Crystal, Symmetry, Functional, Remark, Result
CaRu2Ni3, P6/mmm, r²SCAN, another spin order may be lower, total magnetic moment 5.10 μB/formula unit
Ti2CoY2N5, "C2/m, monoclinic", r²SCAN, the magnetic order is undecided, magnetic moment 2.07 μB/formula unit
NiScB4, "Pbam, orthorhombic", r²SCAN, -, magnetic moment 0.00 μB per formula unit
CoFeCa2O6, "Fm-3m, cubic", LDA, another spin order may be lower, magnetic moment 5.23 μB/formula unit
ZnFe2MnN, "P4/mmm, tetragonal", N12, another spin order may be lower, net moment per formula unit 3.75 μB
Pt2VS6, "C2/m, monoclinic", r²SCAN, "doubtful: the run may have ended in a false, metastable or unconverged electronic or spin state; another spin order may be lower", magnetic moment 1.03 μB/formula unit
Ti4Cu4La4Ba4O23, "P4/mmm, tetragonal", r2SCAN+U, -, net magnetic moment 0.00 μB per formula unit
NiIrMnNb, "Pmm2, orthorhombic", GGA-PBEsol, -, total magnetic moment 0.00 μB per formula unit
TlCs2SbCl6, "R-3, rhombohedral", r2SCAN+rVV10, -, total magnetic moment 0.00 μB/formula unit
cubic perovskite SrCoO3, Pm-3m, r²SCAN, -, total spin moment 2.86 μB/formula unit
HfAs2, Pnma, r2SCAN+rVV10, -, magnetic moment 0.00 μB/formula unit
yttrium tritelluride (YTe3), "P21/m, monoclinic", GGA-PBE, -, net moment 0.00 μB per formula unit
LaCaSiI3, "P-3m1, trigonal", r²SCAN, -, total spin moment 0.00 μB per formula unit
GaBe8Co, "R-3m, rhombohedral", r²SCAN, the magnetic order is undecided, total spin moment 0.58 μB per formula unit
CaFeCo2B2, Cmmm, r²SCAN, -, total spin moment 2.05 μB/formula unit
PaRbCsBr6, "P-31c, trigonal", r2SCAN+rVV10, -, net magnetic moment 1.00 μB per formula unit
Be2Fe6H, "Fm-3m, cubic", r²SCAN, -, net moment 14.68 μB/formula unit
CaPtAl6, P4/mmm, r²SCAN, -, magnetic moment per formula unit 0.00 μB
Sn2Pt3Te2, "P-3m1, trigonal", r2SCAN+rVV10, -, magnetic moment 0.00 μB per formula unit
TiHfLa3LiO9, "P3c1, trigonal", r²SCAN, -, magnetic moment 0.00 μB per formula unit
GaCl3, C2/m, r2SCAN+D4, -, total spin moment 0.00 μB per formula unit
In3AsS6, "R-3m, rhombohedral", r2SCAN+rVV10, -, total spin moment 0.00 μB/formula unit
PbFe5, "P4/mmm, tetragonal", LDA, another spin order may be lower, magnetic moment 12.92 μB/formula unit
Mo2MnO4, "Fd-3m, cubic", r2SCAN+U, -, total spin moment per formula unit 0.00 μB